Simulation summary

1. orthorhombic barium zinc oxide Ba3ZnO (space group No. 62), (100) surface plane: r2SCAN meta-GGA adsorption energy of the undissociated NH3 molecule with the r²SCAN meta-GGA -0.55 eV
2. Ni7Sn (space group P-6m2): r2SCAN meta-GGA total spin moment M_spin with spin–orbit coupling (SOC) 3.76 μB per formula unit